First-principles data

crystal  space group  method  result
Rh₈CuNi  P4/mmm  SevenNet-0 (machine-learned potential)  cell volume V 138.6 Å³; number of formula units Z 1
ordered CdS₀.₂Te₀.₈  R3m  CHGNet 0.3.0 (machine-learned potential)  cell volume V (hexagonal axes, 30 atoms) 1023 Å³
ordered MgS₀.₈Se₀.₂  R3m  DFT-PBE  cell volume V (hexagonal axes, 30 atoms) 715.2 Å³
PdPtAs₄  P2₁/c  PET-OMAD-S (machine-learned potential)  cell volume V 215.2 Å³; number of atoms in the cell 12
Li2SiO3  Cmc21  DFT-r2SCAN  cell volume V (Z = 4) 232.8 Å³
KInSe₂  I-42d  MACE-MPA-0 (machine-learned potential)  cell volume V 548.8 Å³; number of formula units Z 4
Li₆LaCeBi₄  C2/m  MACE-MPA-0 (machine-learned potential)  cell volume V (24 atoms) 580.6 Å³
Hf₂VB₆  P6/mmm  r²SCAN+rVV10  cell volume V (9 atoms) 82.08 Å³
carborundum (SiC)  P6₃/mmc  rev-vdW-DF2  cell volume V 58.16 Å³; number of atoms in the cell 4
Sr₃Co₂TaO₉  C2  r²SCAN+U  cell volume V (30 atoms) 363.3 Å³
Cd₂MgZnTe₄  Amm2  DFT-PBEsol  cell volume V 517.6 Å³; number of formula units Z 2
Ta₂V₂CN  Pm  DFT-r2SCAN  cell volume V 72.95 Å³; number of atoms in the cell 6